{"compound": "BaCaPtGa intermetallic", "space_group": "Amm2, no. 38", "method": "DFT (r2SCAN)", "bare conduction-electron plasma energy Ep [eV]": 3.57, "lowest bare plasma energy over all polarisations [eV]": 2.29, "first (lowest) plasmon energy [eV]": 7.15, "negative of the ratio of the real to the imaginary part of the permittivity at 633 nm": 0.15, "solar energy absorption of an opaque layer [%]": 46, "daylight transmission at 10 nm thickness [%]": 39}
{"compound": "lanthanum silver tantalum oxide (LaAgTa2O7)", "space_group": "I-4m2, no. 119", "method": "r2SCAN+SOC", "spin-splitting energy ΔE (VB) [meV]": 50, "valence-band spin-splitting constant [eV Å]": 0.22, "conduction band spin-splitting energy [meV]": 0.00}
{"compound": "HfZrNiIr intermetallic", "space_group": "F-43m, no. 216", "method": "DFT (r2SCAN)", "remark": "metallic, and in good metals electrons carry most of the heat", "ratio of bulk modulus to shear modulus": 4.82, "longitudinal sound velocity vL [km s⁻¹]": 4.20, "transverse sound velocity [km s⁻¹]": 1.69, "Debye velocity [km s⁻¹]": 1.92, "TD [K]": 222, "theoretical minimum κL [W/m·K]": 0.64}
{"compound": "Tl9ScTe6", "space_group": "I4/m", "method": "r2SCAN+rVV10", "calculated bandgap energy [eV]": 0.67}
{"compound": "Fr2VSe3", "space_group": "Cmcm", "method": "r2SCAN+rVV10", "volume per atom [Å³ per atom]": 34.9}
{"compound": "Fe(110)/N-ended tungsten carbide-structured TaN(10−12) interface", "method": "r2SCAN+rVV10", "interfacial spacing d [Å]": 1.40}
{"compound": "copper indium telluride (Cu5InTe4)", "space_group": "P-1, no. 2", "method": "r2SCAN+rVV10", "volume per atom [Å³ per atom]": 23.1}
{"compound": "sodium chromium neptunium sulfide (Na4Cr3NpS8)", "space_group": "R-3m, no. 166", "method": "r2SCAN shifted to the HSE06 gap", "calculated absorption onset relative to the band gap [eV]": 0.12, "photon energy hν at the 10 per micron onset of direct absorption [eV]": 1.34, "direct optical absorption coefficient α at λ = 589 nm [per μm]": 35, "maximum theoretical PV efficiency for a 0.5-micrometer-thick absorber (direct absorption only) [%]": 28.9}